rhombohedral CMn3Si (R-3m) / r2SCAN / volume of the unit cell (hexagonal axes, 15 atoms) 181.2 Å³
VRu3 (Pm-3m) / HISS / unit cell volume 52.08 Å³ / number of atoms in the cell 4
triclinic AlCCl4CuO (P-1) / MACE-MPA-0+D3(BJ) (machine-learned potential) (remark: doubtful) / unit cell volume 392.9 Å³ / number of formula units Z 2
orthorhombic AlSiTm (Cmcm) / r2SCAN / cell volume (12 atoms) 225.4 Å³
orthorhombic Be6Fe6Sc (Immm) / r2SCAN / volume of the conventional unit cell 274.6 Å³ / number of atoms in the cell 26
hP12-B2W / HSE06 / volume of the unit cell 108.7 Å³ / number of formula units Z 4
tetragonal AsNb (I4_1md) / RPBE / cell volume (8 atoms) 145.1 Å³
rhombohedral Al4FeNi2 (R-3m) / r2SCAN / unit-cell volume (hexagonal axes, 21 atoms) 275.7 Å³
trirutile-type Al2O6Te / r2SCAN / cell volume V (18 atoms) 173.2 Å³
orthorhombic I3In2Na (Immm) / HSE06 / unit cell volume (Z = 2) 487.4 Å³
monoclinic Cl6CuFe (P2/c) / r2SCAN+U / conventional cell volume (Z = 2) 472.8 Å³
monoclinic CrV8W3 (C2/m) / MACE-MPA-0 (machine-learned potential) / unit cell volume 338.6 Å³ / number of formula units Z 2
BaSr2CaMg4Co4Ge8 (I4/mmm) / PBEsol / volume of the unit cell (40 atoms) 798.0 Å³ / volume per atom 19.95 Å³
cubic Ba3CdF8 (Pm-3m) / PET-MAD-S 1.6 (machine-learned potential) / volume of the unit cell (12 atoms) 215.4 Å³
trigonal B2Br4CdDy3FH8O2 (P3) / r2SCAN+rVV10 / cell volume V (21 atoms) 303.9 Å³
rhombohedral C (R-3) / r2SCAN / cell volume (hexagonal axes, 24 atoms) 135.3 Å³ / volume per atom 5.638 Å³